Cs2KP (Pmmn)
functional: r2SCAN+rVV10
conventional cell volume: 300.3 Å³
number of formula units Z: 2

MgZn3 (P6_3/mmc)
functional: r2SCAN
cell volume: 124.6 Å³
number of formula units Z: 2

FeCo5 (P2/m)
functional: PET-OMat-S (machine-learned potential)
unit-cell volume (6 atoms): 66.07 Å³
volume per atom: 11.01 Å³

AuCu2Sn (P-6m2)
functional: PET-OMat-S (machine-learned potential)
cell volume (4 atoms): 72.49 Å³

Hf3ZrCrFeAl6 (P3m1)
functional: r2SCAN
cell volume (Z = 1): 203.3 Å³
volume per atom: 16.94 Å³

HfZr2SnTe8 (P2/m)
functional: r2SCAN+D3(BJ)
conventional cell volume (12 atoms): 380.1 Å³

Y3NiRh (P2_1/m)
functional: r2SCAN
volume of the conventional unit cell (10 atoms): 230.3 Å³
volume per atom: 23.03 Å³

w-indium nitride
functional: AM05
unit cell volume (4 atoms): 63.76 Å³
volume per atom: 15.94 Å³

ordered In0.5Ga1.5NAs (R3m)
functional: PBEsol
cell volume V (hexagonal axes, 24 atoms): 424.4 Å³

CaNp2B6 (P6/mmm)
functional: r2SCAN
cell volume V (9 atoms): 107.7 Å³
volume per atom: 11.97 Å³

ScPtPd2 (P4/mmm)
functional: PBEsol
conventional cell volume (Z = 1): 61.39 Å³

MgHN (Ama2)
functional: PET-OMat-S (machine-learned potential)
unit cell volume (Z = 4): 117.3 Å³
volume per atom: 9.774 Å³

AuI (P63mc)
functional: PBE
volume of the conventional unit cell (4 atoms): 139.1 Å³
volume per atom: 34.77 Å³

B2 VFe
functional: r2SCAN
unit cell volume (2 atoms): 25.30 Å³

CaYTiPt2 (I-4m2)
functional: r2SCAN
unit cell volume (Z = 2): 229.6 Å³
volume per atom: 22.96 Å³

KCd4Sb3 (P4/mmm)
functional: PBEsol+D3(BJ)
unit cell volume: 221.4 Å³
number of atoms in the cell: 8
volume per atom: 27.68 Å³

Na2RuO3 (C2/m)
functional: MACE-MPA-0 (machine-learned potential)
volume of the unit cell (Z = 4): 281.7 Å³

La2Pd7In12 (P-6)
functional: r2SCAN
cell volume V: 448.1 Å³
number of formula units Z: 1

Mn2FeCoAl8 (I4/mmm)
functional: PBEsol
conventional cell volume (Z = 2): 306.2 Å³

SrAgAuAl3 (P6_3/mmc)
functional: MS-PBEl
cell volume: 242.2 Å³
number of atoms in the cell: 12

Pb2HfGeO6 (Fm-3m)
functional: r2SCAN
unit-cell volume: 501.6 Å³
number of formula units Z: 4

Ta2NbAl5 (I4/mmm)
functional: optB88-vdW
unit-cell volume (16 atoms): 266.9 Å³

tetradymite-type Bi2Te2Se
functional: r2SCAN+D3(BJ)
unit cell volume (hexagonal axes, 15 atoms): 494.1 Å³

Y2PtO5 (P2_1/c)
functional: r2SCAN
volume of the unit cell: 404.2 Å³
number of atoms in the cell: 32